Computed values

Formula	Space group	Functional	Remark	Result
rhombohedral Ti<sub>3</sub>NbCo<sub>4</sub> intermetallic	R-3m, No. 166	PBEsol	-	cell volume (hexagonal axes) 309.1 Å³; number of formula units Z 3
rhombohedral PtNi<sub>3</sub>Pb<sub>4</sub> intermetallic	R3m, No. 160	PBE	-	cell volume V (hexagonal axes, 24 atoms) 477.5 Å³
tetragonal As1 Be2 P1 Sr1	I4mm, No. 107	TM	-	conventional cell volume 172.0 Å³; number of atoms in the cell 10; volume per atom 17.20 Å³
Nb (niobium)	-	PBE	-	unit-cell volume (2 atoms) 36.19 Å³
tetragonal As4 Be1 Mg1 Si2	I-4, No. 82	HSE06	-	unit-cell volume 337.9 Å³; number of formula units Z 2
CaBi2Te4	R-3m	r2SCAN+rVV10	-	unit cell volume (hexagonal axes, 42 atoms) 1438 Å³
HfTi3O8	C222	PBEsol	-	volume of the conventional unit cell 287.5 Å³; number of formula units Z 2
CdZn3Te4	P3m1	Stillinger-Weber (force field)	-	cell volume V 237.5 Å³; number of atoms in the cell 8
Rh3Ni3Ru2Al8	P4mm	PET-OMat-S (machine-learned potential)	-	cell volume V (16 atoms) 207.6 Å³
cubic tungsten aluminum sulfide W<sub>4</sub>AlS<sub>8</sub>	F-43m, No. 216	PET-OMat-S (machine-learned potential)	-	cell volume (52 atoms) 938.4 Å³
orthorhombic BaCaSnBi intermetallic	Pmmm, No. 47	r2SCAN	-	volume of the unit cell (Z = 1) 136.0 Å³
orthorhombic strontium calcium iridium germanide SrCaIr<sub>4</sub>Ge<sub>4</sub>	Cmmm, No. 65	r2SCAN	-	unit cell volume 368.9 Å³; number of formula units Z 2; volume per atom 18.44 Å³
LiHg2GaS4	I-42m	r2SCAN+rVV10	-	unit cell volume 361.0 Å³; number of formula units Z 2; volume per atom 22.56 Å³
triclinic B4 Be4 Na2 O11	P1, No. 1	HSE06+D3	-	conventional cell volume 1571 Å³; number of atoms in the cell 168
hexagonal Pd<sub>5</sub>Pt intermetallic	P-62m, No. 189	HSE06	-	unit-cell volume 89.94 Å³; number of formula units Z 1
LiGe2P3	Cc	PBEsol	doubtful: it relaxed to a cell whose proportions differ from the given one's by over 8%	unit cell volume 480.5 Å³; number of formula units Z 4; volume per atom 20.02 Å³